Compound; Symmetry; Case; measured; Functional; Orientationally averaged refractive index in the long-wavelength limit; Δn (n_e − n_o)
BeTe (beryllium telluride); F-43m, No. 216; under biaxial strain of +2.25% in the (001) plane; unstrained BeTe (F-43m): refractive index 2.65 (at 589 nm); PBEsol; 2.740; -0.050
cubic diamond (carbon); -; under biaxial strain of +1% in the (001) plane; "unstrained C (diamond, Fd-3m): refractive index 2.4195 (at 589 nm); unstrained C (graphite, P63/mmc): size of the birefringence 0.5 (single crystal)"; PBEsol; 2.429; -0.029
ordered Sc0.5In0.5N; R-3m, No. 166; -; -; PBEsol; 3.015; -0.087